Crystal; Symmetry; Theory; Remark; Magnetic moment [μB per formula unit]
Cr₂Ni₃Zn; P4/mmm; PBE; doubtful; 0.00
Co₄Ni; Immm; rVV10; -; 6.99